compound, symmetry, system, method, remark, change in net spin moment caused by a single vacancy [μB]
SrBe2N2, I4/mcm, neutral N vacancy, r2SCAN+rVV10, unsure, 0.00